According to r2SCANh, Mg2TiSn(SO4)6 (space group R3) has a volume of 13.3 Å³ per atom.

According to DFT-r2SCAN, MgZrAs2 (space group R-3m) has a volume of 20.8 Å³ per atom.

According to DFT-r2SCAN, W5Mn4Ru (space group P4/mmm) has a volume of 14.2 Å³ per atom.

According to DFT-r2SCAN, V4Ge2N (space group Pbam) has a volume of 12.7 Å³ per atom.

According to DFT-HSE06, TaV2SiC4 (space group P3m1) has a volume of 11.6 Å³ per atom.

According to DFT-HSE06, MgY3O (space group Pm-3m) has a volume of 22.5 Å³ per atom.

According to r2SCAN0, potassium metagermanate (space group Cmc21) has a volume of 17.8 Å³ per atom.

According to SevenNet-l3i5 (machine-learned potential), VRhPd6 (space group P4/mmm) has a volume of 15.0 Å³ per atom.

According to PET-MAD-S 1.6 (machine-learned potential), ScCu3In2O6 (space group P-3m1) has a volume of 13.3 Å³ per atom.

According to DFT-PBEsol, MgZr2MoN4 (space group I-4m2) has a volume of 10.8 Å³ per atom.

At the DFT-r2SCAN level, Pd3Ag4 (space group Immm) shows a volume of 16.2 Å³ per atom.

According to PET-MAD-S 1.6 (machine-learned potential), Li2InScSe3S (space group P1) has a volume of 25.5 Å³ per atom.